1. Ba1 In2 Pt2 (I4/mmm, no. 139): r2SCAN meta-GGA reflectance at 450 nm 41 %, reflectance at 550 nm 61 %, reflectance at 633 nm 68 %, reflectance at 650 nm 69 %
2. Mg1 Nd1 Si2 (I41/amd, no. 141): r2SCAN meta-GGA reflectance at 450 nm 51 %, reflectance at 550 nm 52 %, reflectance at 633 nm 52 %, reflectance at 650 nm 52 %
3. Ga1 Li1 Rh2 (Fm-3m, no. 225): r2SCAN meta-GGA reflectance at 450 nm 47 %, reflectance at 550 nm 42 %, reflectance at 633 nm 56 %, reflectance at 650 nm 60 %
4. Be26 La1 U1 (F432, no. 209): r2SCAN meta-GGA reflectance at 450 nm 47 %, reflectance at 550 nm 45 %, reflectance at 633 nm 48 %, reflectance at 650 nm 48 %
5. Au5 Sb1 Zn1 (P4/mmm, no. 123): r2SCAN meta-GGA reflectance at 450 nm 67 %, reflectance at 550 nm 72 %, reflectance at 633 nm 76 %, reflectance at 650 nm 77 %
6. Cu1 Ge4 La2 Zn3 (P-4m2, no. 115): r2SCAN meta-GGA reflectance at 450 nm 58 %, reflectance at 550 nm 56 %, reflectance at 633 nm 58 %, reflectance at 650 nm 59 %
7. Sr2Pd4Zn3Sn (P-4m2): r2SCAN meta-GGA reflectance at 450 nm 52 %, reflectance at 550 nm 65 %, reflectance at 633 nm 66 %, reflectance at 650 nm 67 %
8. Ca2 N1 Sb1 Sn1 (P4/mmm, no. 123): r2SCAN meta-GGA reflectance at 450 nm 46 %, reflectance at 550 nm 52 %, reflectance at 633 nm 51 %, reflectance at 650 nm 51 %
9. Bi1 Sb1 Ti1 (Fmmm, no. 69): r2SCAN meta-GGA reflectance at 450 nm 59 %, reflectance at 550 nm 57 %, reflectance at 633 nm 58 %, reflectance at 650 nm 58 %
10. Mn3 Zn1 (P4/mmm, no. 123): r2SCAN meta-GGA reflectance at 450 nm 43 %, reflectance at 550 nm 43 %, reflectance at 633 nm 46 %, reflectance at 650 nm 47 %
11. Ca2 Cu1 Pt4 Sb3 (P-4m2, no. 115): r2SCAN meta-GGA reflectance at 450 nm 45 %, reflectance at 550 nm 45 %, reflectance at 633 nm 51 %, reflectance at 650 nm 51 %
12. CrSbS2 (R-3m): r2SCAN meta-GGA reflectance at 450 nm 44 %, reflectance at 550 nm 41 %, reflectance at 633 nm 41 %, reflectance at 650 nm 41 %
13. Hf2GeSb (R3m): r2SCAN meta-GGA reflectance at 450 nm 44 %, reflectance at 550 nm 47 %, reflectance at 633 nm 46 %, reflectance at 650 nm 46 %
14. Ge2 Pd1 Sr2 (C2/m, no. 12): r2SCAN meta-GGA reflectance at 450 nm 40 %, reflectance at 550 nm 43 %, reflectance at 633 nm 42 %, reflectance at 650 nm 42 %
15. Bi2 Mg1 Pt2 Zr1 (I-42d, no. 122): r2SCAN meta-GGA reflectance at 450 nm 47 %, reflectance at 550 nm 48 %, reflectance at 633 nm 49 %, reflectance at 650 nm 48 %
16. Ge2 La1 Ni2 (P4/nmm, no. 129): r2SCAN meta-GGA reflectance at 450 nm 38 %, reflectance at 550 nm 46 %, reflectance at 633 nm 45 %, reflectance at 650 nm 46 %
17. In1 Y2 Zn5 (Cmcm, no. 63): r2SCAN meta-GGA reflectance at 450 nm 47 %, reflectance at 550 nm 51 %, reflectance at 633 nm 56 %, reflectance at 650 nm 58 %
18. Mg3Cu2Zn9 (Immm): r2SCAN meta-GGA reflectance at 450 nm 76 %, reflectance at 550 nm 71 %, reflectance at 633 nm 77 %, reflectance at 650 nm 79 %
19. Ba1 Sn3 (R-3m, no. 166): r2SCAN meta-GGA reflectance at 450 nm 63 %, reflectance at 550 nm 61 %, reflectance at 633 nm 60 %, reflectance at 650 nm 60 %
20. Ge6 Pt1 Y2 (Amm2, no. 38): r2SCAN meta-GGA reflectance at 450 nm 54 %, reflectance at 550 nm 57 %, reflectance at 633 nm 59 %, reflectance at 650 nm 58 %
21. Au5 Sr1 (F-43m, no. 216): r2SCAN meta-GGA reflectance at 450 nm 57 %, reflectance at 550 nm 55 %, reflectance at 633 nm 61 %, reflectance at 650 nm 62 %
22. H2 Li2 Pd1 (I4/mmm, no. 139): r2SCAN meta-GGA reflectance at 450 nm 44 %, reflectance at 550 nm 56 %, reflectance at 633 nm 60 %, reflectance at 650 nm 60 %
23. As1 Se3 Y4 (I4/mmm, no. 139): r2SCAN meta-GGA reflectance at 450 nm 14 %, reflectance at 550 nm 9 %, reflectance at 633 nm 54 %, reflectance at 650 nm 62 %
24. AgZnGa2 (Pmna): r2SCAN meta-GGA reflectance at 450 nm 78 %, reflectance at 550 nm 80 %, reflectance at 633 nm 81 %, reflectance at 650 nm 81 %